DFT results

[PBEsol+SOC] rhombohedral Ca2IrSi [R3m]: plasma energy = 3.9 eV, root mean square Fermi speed = 0.44 ×10⁶ m/s, coupling weighted logarithmic mean phonon energy = 10 meV, coupling weighted root mean square phonon energy = 17 meV, lambda times mean square phonon energy = 180 meV², phonon energy below which half of lambda lies = 7.8 meV
[r²SCAN] orthorhombic Zr2Zn3Ga3 [Pmmm]: plasma energy = 5.4 eV, root mean square Fermi speed = 0.86 ×10⁶ m/s, states of both spins at Fermi level = 0.25 per eV per atom, electron phonon coupling lambda = 0.23, transport electron phonon coupling = 0.25, phonon energy below which half of the transport coupling lies = 18 meV
[GGA-PBEsol] Ni8Ge [I4/mmm]: plasma energy (carriers by spin, majority) = 4.0 eV, states at Fermi level (carriers by spin, majority) = 0.27 per eV per atom, electron phonon coupling lambda (carriers by spin, majority) = 0.087, transport electron phonon coupling (carriers by spin, majority) = 0.10, plasma energy (carriers by spin, minority) = 3.2 eV, states at Fermi level (carriers by spin, minority) = 0.84 per eV per atom
[PBEsol+SOC] tetragonal Sc5Bi4Se [I4/mmm]: plasma energy (a) = 2.8 eV, plasma energy (c) = 1.8 eV